## Sr3B2S6 (space group C2/c), B-on-S antisite defect (B_S), Wyckoff site 8f, x = 0.22, y = 0.31, z = 0.78
r2SCAN with HSE06 band edges results
remark: further charges may be stable
trap level Et − Ev (−/0): 2.63 eV
trap depth Ec − Et (−/0): 0.67 eV
trap level Et − Ev (2−/−): 3.28 eV
trap depth Ec − Et (2−/−): 0.02 eV

## hydrogenated amorphous silicon, with 10% H, holes trapped by the film itself, mean over sites
r2SCAN results
remark: the same calculation in HSE06 failed its lab check in oxides; a learned potential made the glass
trap level Et − Ev (0/+): 0.05 eV

## ZnCdHg2S4 (space group I-42m), Li dopant on a Zn site (Li_Zn)
HSE06 results
trap level Et − Ev (−/+): 0.42 eV
trap depth Ec − Et (−/+): 0.94 eV

## scheelite-type KIO4, Nd dopant on a K site (Nd_K)
HSE06 results
remark: further charges may be stable; 4f levels left out
trap level Et − Ev (+/2+): 3.02 eV
trap depth Ec − Et (+/2+): 1.42 eV